Calculated properties

Calculations on VWPt14 (P4/mmm, No. 123) with r²SCAN yield a formation energy per atom of -0.24 eV/atom.